Calculated properties

compound, symmetry, method, average volume per atom [Å3/atom]
ZrCu3TeI5, P3_1, r2SCAN+rVV10, 31.1